Simulation summary

According to r2SCAN with the coupling to phonons, Zr₃ScN₄ (R3̄m, No. 166) (spin-orbit: if heavy) has a linear specific heat coefficient γel (r2SCAN, incl. any SOC correction) of 9.47 mJ/(mol K²).

At the r2SCAN with the coupling to phonons level, In₄PdCa (Pmma, No. 51) (spin-orbit: if heavy) shows a linear specific heat coefficient γel (r2SCAN, incl. any SOC correction) of 6.67 mJ/(mol K²).

According to r2SCAN with the coupling to phonons, MoV₇Nb₃Ti (R3m, No. 160) (spin-orbit: if heavy) has a linear specific heat coefficient γel (r2SCAN, incl. any SOC correction) of 91.59 mJ/(mol K²).

According to Eliashberg theory (on r2SCAN's linear response, with PBEsol's spin-orbit correction), HfMoP (P-62m) has a linear specific heat coefficient γel (r2SCAN, incl. any SOC correction) of 3.01 mJ/(mol K²), an anisotropic Eliashberg Tc with the r2SCAN functional (incl. SOC correction, if any) of 0.0 K, an electron-phonon coupling constant λ of 0.27, an isotropic Migdal–Eliashberg critical temperature of 0.0 K, an electron–phonon coupling constant times mean square phonon energy (r2SCAN, including any spin–orbit correction) of 184 meV² and an ω_log (r2SCAN, with any SOC correction) of 20.8 meV.

At the r2SCAN with the coupling to phonons level, NiZr₃C (Cmcm, No. 63) shows a linear specific heat coefficient γel (r2SCAN, incl. any SOC correction) of 8.53 mJ/(mol K²).

According to r2SCAN with the coupling to phonons, LiPdH3 (R-3c) (spin-orbit: if heavy) has a linear specific heat coefficient γel (r2SCAN, incl. any SOC correction) of 1.93 mJ/(mol K²).

At the r2SCAN with the coupling to phonons level, BeCo₃Ti₃B₂ (P6̄2m, No. 189) (spin-orbit: if heavy) shows a linear specific heat coefficient γel (r2SCAN, incl. any SOC correction) of 9.58 mJ/(mol K²).

According to r2SCAN with the coupling to phonons, Zn₄Zr₃Mg (I4/mmm, No. 139) has a linear specific heat coefficient γel (r2SCAN, incl. any SOC correction) of 8.45 mJ/(mol K²).

According to r2SCAN with the coupling to phonons, Nb₄ScC₄N (I4/mmm, No. 139) (spin-orbit: if heavy) has a linear specific heat coefficient γel (r2SCAN, incl. any SOC correction) of 14.35 mJ/(mol K²).

At the r2SCAN with the coupling to phonons level, Sc₅S₂ (C2/c, No. 15) shows a linear specific heat coefficient γel (r2SCAN, incl. any SOC correction) of 21.89 mJ/(mol K²).

At the r2SCAN with the coupling to phonons level, Al₂Ba₃Ge₃ (P6̄2m, No. 189) (spin-orbit: if heavy) shows a linear specific heat coefficient γel (r2SCAN, incl. any SOC correction) of 11.14 mJ/(mol K²).

According to Eliashberg theory (on r2SCAN's linear response, with PBEsol's spin-orbit correction), Pt₇ScCa₂P₃ (I4̄m2, No. 119) has a linear specific heat coefficient γel (r2SCAN, incl. any SOC correction) of 12.19 mJ/(mol K²), an anisotropic Eliashberg Tc with the r2SCAN functional (incl. SOC correction, if any) of 0.0 K, an electron-phonon coupling constant λ of 0.32, an isotropic Migdal–Eliashberg critical temperature of 0.0 K, an electron–phonon coupling constant times mean square phonon energy (r2SCAN, including any spin–orbit correction) of 137 meV² and an ω_log (r2SCAN, with any SOC correction) of 14.1 meV.